| Crystal | Space group | Functional | Result |
|---|---|---|---|
| Mg₂Cd₂Zn₂SO₅ | Cm, No. 8 | GGA-PBE | unit cell volume 362.6 Å³; number of formula units Z 2 |
| KTlH₂F₄ | I422, No. 97 | HSE06 | unit-cell volume (Z = 2) 243.4 Å³; volume per atom 15.21 Å³ |
| PbBi₂S₄ | Pnma, No. 62 | optB86b-vdW | unit cell volume (Z = 4) 699.2 Å³ |
| NaCuSb | F4̄3m, No. 216 | r²SCAN | volume of the unit cell (12 atoms) 253.2 Å³ |
| YSeS | P21/c | r²SCAN | unit-cell volume (Z = 4) 262.1 Å³ |
| SrBe₃O₄ | P6̄2c, No. 190 | GGA-PBE | conventional cell volume 166.8 Å³; number of atoms in the cell 16 |
| C9H10NO12Tb | P-1 | r2SCAN+rVV10 | volume of the conventional unit cell (Z = 2) 645.5 Å³ |
| Na₃AgI₃Br | Pm3̄m, No. 221 | GGA-PBEsol | unit cell volume 234.5 Å³; number of formula units Z 1 |
| Al3InGa4As8 | P3m1 | GFN1-xTB (tight binding) | volume of the conventional unit cell 370.5 Å³; number of formula units Z 1 |
| NiCuAl2 | R3m | PET-OMat-S (machine-learned potential) | volume of the unit cell (hexagonal axes, 12 atoms) 160.4 Å³ |
| L12 TiIr3 | Pm-3m | GGA-PBE | unit cell volume 58.16 Å³; number of formula units Z 1 |
| Sr2CaPt4In3 | P-4m2 | r²SCAN | cell volume V 241.9 Å³; number of atoms in the cell 10 |